- C6H16Al2Cl4N2 (P-1), -0.5% uniaxial deformation along [010]: HSE06+D3 volume 11.4 Å³ per atom
- AlGa3La12 (P4/mmm): r2SCAN+SOC volume 30.3 Å³ per atom